Computed values

We ran r2SCAN on Li-exchanged natrolite (Li₂Al₂Si₃O₁₀·2H₂O) and found that its unsigned quadrupole coupling constant (QCC) of Al is 2.60 MHz and its highest Al NQR frequency is 0.714 MHz.
We ran HSE06, as a correction to r2SCAN+rVV10 on a BiN₉(100) slab [P1̄] and found that its E_vac − E_VBM (HSE06) is 7.07 eV and its depth of the HSE06 conduction band minimum below the vacuum level is 3.77 eV.